crystal, theory, calculated first layer's gap [eV], calculated second layer's gap [eV]
"In0.125Al0.375Ga0.5N/In0.3125Al0.4375Ga0.25N interface, strained to GaN (0001)", HSE06 + spin-orbit coupling, 3.254, 2.752
In0.375Al0.5625Ga0.0625N/In0.375Al0.1875Ga0.4375N on ZnO(0001), HSE06 + spin-orbit coupling, 2.728, 2.212